{"formula": "HfSiO₄", "sg": "P6₃mc", "xc": "r2SCAN+rVV10", "cell volume (12 atoms) [Å³]": 274.5}
{"formula": "NbS", "sg": "P6̄m2", "xc": "MACE-MPA-0 (machine-learned potential)", "conventional cell volume (2 atoms) [Å³]": 30.99, "volume per atom [Å³]": 15.49}
{"formula": "Hf₄Ir₄BiSb₃", "sg": "P4̄3m", "xc": "DFT-HSE06", "cell volume [Å³]": 251.6, "number of formula units Z": 1, "volume per atom [Å³]": 20.97}
{"formula": "LaAgO", "sg": "P4/nmm", "xc": "mBEEF", "unit-cell volume [Å³]": 129.2, "number of formula units Z": 2}